Calculated properties

Task: estimate the r²SCAN result for CsSbN (C2/m).
Answer: volume per atom 36.7 Å³ per atom

Task: estimate the r²SCAN result for Dy<sub>4</sub>GaS<sub>2</sub> (Cmcm) (remark: 4f moments left out).
Answer: magnetic moment per atom 0.00 μB per atom

Task: estimate the r2SCAN+rVV10 result for NpSb (P4/mmm).
Answer: electric field gradient (EFG) V<sub>zz</sub> at antimony nuclei 22.5 ×10²¹ V/m², quadrupole asymmetry parameter for antimony 0.10, magnitude of C<sub>Q</sub>(Sb) 295 MHz and highest pure quadrupole resonance frequency of antimony 88.3 MHz

Q: What does r2SCAN+rVV10 with HSE06 band edges give for fcc Ni (111)/orthorhombic Rb<sub>2</sub>P<sub>3</sub> (111) (remark: this method failed a lab check: a barrier's change between two metals on one substrate)?
A: The Φ<sub>Bn</sub> is 0.28 eV and the Φ<sub>Bp</sub> is 1.07 eV.

Task: estimate the HSE result for C<sub>2</sub>H<sub>2</sub>CdIN<sub>3</sub>S (Pbcn).
Answer: calculated E<sub>g</sub> 4.44 eV

Task: estimate the r2SCAN+rVV10 shifted to the HSE06 gap result for Pb<sub>2</sub>HgO<sub>2</sub>Br<sub>2</sub> (C2/m).
Answer: photon energy at which the direct absorption coefficient reaches 1 μm⁻¹ 3.44 eV, calculated absorption threshold measured from the band-gap energy 0.44 eV, photon energy at which the direct absorption coefficient reaches 10 μm⁻¹ 3.97 eV, direct absorption coefficient at 589 nm 0.00 per μm and η<sub>max</sub> of an ideal 0.5 μm thick solar cell (direct transitions only) 1.5 %

Q: What does r2SCAN+rVV10 give for Bi<sub>2</sub>Cu<sub>2</sub>ScO<sub>4</sub>S<sub>2</sub> (I4/mmm) (remark: metallic, and in good metals electrons carry most of the heat)?
A: The Pugh's ratio B/G is 1.82, the longitudinal wave speed c<sub>L</sub> is 4.57 km/s, the speed of sound (transverse waves) is 2.57 km/s, the Debye sound velocity v<sub>D</sub> is 2.86 km/s, the Debye characteristic temperature is 345 K and the minimal lattice thermal conductivity (k<sub>min</sub>) is 0.89 W/(m K).

Q: What does HSE06@PBE give for Pb4Bi4Se5Te5 (Pm)?
A: The calculated minimum vertical band gap is 1.025 eV.